Calculated properties

| Formula | Space group | Functional | Result |
|---|---|---|---|
| monoclinic TiHfGeSi3 | C2 | PET-OMat-S (machine-learned potential) | cell volume 188.9 Å³; number of formula units Z 2; volume per atom 15.74 Å³ |
| HfSi2 | Cmmm | r2SCAN | cell volume 197.3 Å³; number of formula units Z 4; volume per atom 16.44 Å³ |
| monoclinic hafnium oxide | P21/c | PBE | conventional cell volume 138.8 Å³; number of formula units Z 4; volume per atom 11.57 Å³ |
| tetragonal barium zirconium nitride (BaZrN2) | P4/nmm | HSE06 | unit-cell volume 144.8 Å³; number of formula units Z 2; volume per atom 18.10 Å³ |
| rhombohedral titanium tin sulfide (TiSn3S8) | R-3m | r2SCAN | unit cell volume (hexagonal axes) 822.8 Å³; number of formula units Z 3; volume per atom 22.85 Å³ |
| delafossite-type copper tantalum nitride | - | PBE | conventional cell volume (hexagonal axes, Z = 3) 150.9 Å³ |
| α-MoB2 | P6/mmm | PET-MAD-S 1.6 (machine-learned potential) | volume of the unit cell (Z = 1) 26.27 Å³ |
| PtAsTe | Pmn21 | BLYP | unit-cell volume 146.9 Å³; number of atoms in the cell 6 |
| trigonal cobalt nickel silicide (CoNi2Si6) | P-3m1 | GFN1-xTB (tight binding) | cell volume (Z = 1) 129.8 Å³ |
| hexagonal indium nitride | P-6m2 | LDA | unit cell volume (Z = 1) 26.03 Å³ |
| RbAgCdSe2 | I-4m2 | r²SCAN+rVV10 | conventional cell volume (10 atoms) 268.0 Å³ |
| Ba2In2O5 | Pmm2 | MACE-MPA-0 (machine-learned potential) | cell volume V (9 atoms) 157.8 Å³ |
| tetragonal ordered BeGe0.5Si0.5P2 | I-4 | PET-OMat-S (machine-learned potential) | unit-cell volume (16 atoms) 276.6 Å³ |
| A15 SnTa3 | - | SG4 | conventional cell volume (8 atoms) 146.1 Å³ |
| rhombohedral Ta2V3W intermetallic | R-3m | HSE12s | unit cell volume (hexagonal axes) 275.5 Å³; number of formula units Z 3 |
| güggenite (MgCu2O3) | - | r²SCAN+U+rVV10 | unit cell volume 117.0 Å³; number of formula units Z 2 |
| L12 ZrAl3 | Pm-3m | EAM (force field) | conventional cell volume 73.65 Å³; number of formula units Z 1; volume per atom 18.41 Å³ |
| orthorhombic cobalt silver indium antimonide (CoAgInSb) | Pmn21 | MACE-MPA-0 (machine-learned potential) | unit cell volume (Z = 2) 161.8 Å³ |
| orthorhombic ordered Sr0.5Ca1.5Ge | Pmc21 | PET-OMat-S (machine-learned potential) | unit cell volume 356.5 Å³; number of atoms in the cell 12 |
| trigonal calcium vanadium tantalum oxide (Ca2V2Ta2O9) | P-3c1 | PBE+U | cell volume (30 atoms) 379.5 Å³; volume per atom 12.65 Å³ |
| orthorhombic hafnium zirconium sulfide (HfZr2S6) | Immm | PBE | unit cell volume 365.8 Å³; number of atoms in the cell 18 |
| monoclinic ZnIn2GeN4 | Pm | PBEsol | volume of the conventional unit cell (8 atoms) 107.9 Å³ |
| monoclinic cobalt platinum nickel silicide (CoPtNi6Si8) | Pm | PBEsol | unit cell volume (16 atoms) 194.4 Å³ |
| hexagonal platinum silicide (Pt2Si3) | P63/mmc | PBEsol | unit-cell volume 158.0 Å³; number of formula units Z 2 |
| trigonal calcium silver telluride (CaAg2Te2) | P-3m1 | HSEsol | unit cell volume (Z = 1) 133.1 Å³; volume per atom 26.61 Å³ |
| NaO2Cl | Cmcm | HSE06 | cell volume 260.0 Å³; number of formula units Z 4 |
| orthorhombic CBr2Te4 | Pna21 | r²SCAN+rVV10 | unit cell volume (28 atoms) 905.7 Å³ |
| rhombohedral ordered Cd0.5Zn0.5O | R3m | MACE-MPA-0 (machine-learned potential) | unit cell volume (hexagonal axes, 24 atoms) 350.0 Å³; volume per atom 14.58 Å³ |
| TiNb5In2 | I4/mmm | r2SCAN | cell volume V (16 atoms) 298.1 Å³ |
| rhombohedral B4AlN2As3 | R3m | PET-OMAD-S (machine-learned potential) | unit-cell volume (hexagonal axes) 347.1 Å³; number of formula units Z 3 |
| monoclinic zirconium vanadium telluride (ZrV2Te4) | C2/m | r²SCAN+rVV10 | cell volume (Z = 2) 364.6 Å³; volume per atom 26.04 Å³ |
| diamond-cubic Ge | Fd-3m | PBEsol | unit-cell volume 182.8 Å³; number of atoms in the cell 8 |